DFT results

Q: What does LDA give for rhombohedral CdPbSe₂ (R3̄m) (remark: doubtful: the gap is so narrow that the bands may be inverted)?
A: The electron effective mass is 0.19 electron masses.